Calculated properties

Compound & Space group & Functional & Result \\
\hline
Cd₃ZnTe₄ & I4̄2m & r2SCAN+rVV10 & unit cell volume 529.3 Å³; number of atoms in the cell 16; volume per atom 33.08 Å³ \\
Zn₄Si & I4̄2m & PET-OMat-S (machine-learned potential) & unit cell volume 178.0 Å³; number of formula units Z 2 \\
Cu₂ZnGeTe₄ & I4̄ & DFT-PBEsol & unit cell volume (Z = 2) 425.1 Å³ \\
GeSi₇ & Cmm2 & GFN1-xTB (tight binding) & volume of the conventional unit cell 374.2 Å³; number of formula units Z 2 \\
ZnAlSbTe & R3m & r2SCAN+rVV10 & unit cell volume (hexagonal axes) 348.1 Å³; number of formula units Z 3 \\
MgB₂GeO₆ & R3̄ & MACE-MPA-0 (machine-learned potential) & cell volume (hexagonal axes, Z = 3) 270.5 Å³ \\
La3Ni2 & Fmmm & MACE-MPA-0 (machine-learned potential) & unit-cell volume 512.5 Å³; number of formula units Z 4 \\
Ga7P3As3Sb & R3m & DFT-r2SCAN & cell volume V (hexagonal axes) 943.4 Å³; number of atoms in the cell 42; volume per atom 22.46 Å³ \\